Computed values

| compound | space group | case | method | result |
|---|---|---|---|---|
| Zr4RhAg intermetallic | Cmmm | - | r2SCAN meta-GGA | formation energy relative to the convex hull 27 meV per atom; cohesive energy E_c 5.50 eV/atom; density of states at the Fermi energy 0.49 per eV per atom; bare Sommerfeld coefficient 6.96 mJ/(mol K²); density ρ 7.90 g/cm3 |
| neodymium cuprate (Nd2CuO4) | I4/mmm | - | PBEsol+DMFT | coefficient of the T-linear term in the electronic heat capacity 3.157 mJ/(mol K²) |
| Ba2CuO8PtY2 | Pnma | - | r2SCAN meta-GGA | Cv (T = 50 K) 56 J/(mol K); Cv (T = 100 K) 140 J/(mol K); Cv (T = 200 K) 244 J/(mol K); Cv (T = 298 K) 290 J/(mol K); Cv (T = 600 K) 332 J/(mol K); Cv (T = 1000 K) 343 J/(mol K) |
| titanium molybdenum nitride (TiMo4N3) | Cmcm | - | a learned potential, harmonic, at constant volume, without any electrons' part, on a structure that the potential relaxed and DFT didn't | harmonic heat capacity at 298 K by a learned potential 155.2 J/(mol K) |
| Ge2MgO6Zn | R3 | - | DFT (PBEsol) | average high-frequency dielectric constant 4.001; direction-averaged CLTE at room temperature 7.943 10⁻⁶/K; Gruneisen gamma at room temperature 1.363; heat capacity C_p at room temperature 185.0 J/(mol K); standard entropy at 298.15 K 160.2 J/(mol K); orientationally averaged refractive index in the long-wavelength limit 2.000 |
| TaNi2Al3 | P4/mmm | - | PBEsol+DMFT | coefficient of the T-linear term in the electronic heat capacity 5.220 mJ/(mol K²) |
| Sc3Zr3MnSb2 | P-62m | - | PBEsol+DMFT | coefficient of the T-linear term in the electronic heat capacity 44.325 mJ/(mol K²) |
| Nb2CrFe3 | P63/mmc | +2.4% uniaxial strain along [0001] | PBEsol+DMFT | coefficient of the T-linear term in the electronic heat capacity 39.198 mJ/(mol K²) |